DFT results

crystal; space group; theory; result
rutile tin(IV) oxide; No. 136; r2SCAN meta-GGA; "electrons per atom (filled shells, Sn 5s) 0.6; band centre from the valence band top (filled shells, Sn 5s) -6.66 eV; electrons per atom (filled shells, Sn 5p) 0.9; band centre from the valence band top (filled shells, Sn 5p) -3.89 eV; electrons per atom (filled shells, O 2p) 5.0; band centre from the valence band top (filled shells, O 2p) -2.45 eV"
Rh2Ba6IBr3; No. 12; r2SCAN+rVV10; "electrons per atom (filled shells, Br 4p) 5.8; band centre from the Fermi level (filled shells, Br 4p) -5.66 eV"